Al6Os3Ti2Hf (Imm2) / HISS / volume of the conventional unit cell (Z = 2) 349.3 Å³
Mg3NiO8 (R-3) / r2SCAN+U / volume of the conventional unit cell (hexagonal axes) 336.2 Å³ / number of formula units Z 3
ZnGeN2 (R3m) / PW91 / volume of the conventional unit cell (hexagonal axes) 145.0 Å³ / number of atoms in the cell 12 / volume per atom 12.08 Å³
Al2Ga2SiO8 (C2/m) / r2SCAN / volume of the conventional unit cell (26 atoms) 262.1 Å³
IrCo4Hf (F-43m) / r2SCAN / volume of the conventional unit cell (24 atoms) 305.8 Å³ / volume per atom 12.74 Å³
CdCu2GeSe2Te2 (Fmm2) / PBEsol / volume of the conventional unit cell (32 atoms) 807.2 Å³
MoSeTe (P-3m1) / PET-MAD-S 1.6+D3(BJ) (machine-learned potential) / volume of the conventional unit cell (6 atoms) 138.3 Å³
Sr6SiO8 (Fm-3m) / PBEsol / volume of the conventional unit cell (Z = 4) 965.3 Å³